orthorhombic CsNa2TaSe2S2 in Fmm2, no. 42
functional: r²SCAN
unit cell volume (32 atoms): 989.6 Å³

rutile IrO2
functional: vdW-DF2
unit cell volume: 69.66 Å³
number of formula units Z: 2

hexagonal Hf3ZrIn3 in P63/m, no. 176
functional: GGA-PBEsol
conventional cell volume: 299.3 Å³
number of formula units Z: 2

HgZnSe2 in P-4m2
functional: PET-MAD-S 1.6+D3(BJ) (machine-learned potential)
volume of the conventional unit cell: 102.2 Å³
number of atoms in the cell: 4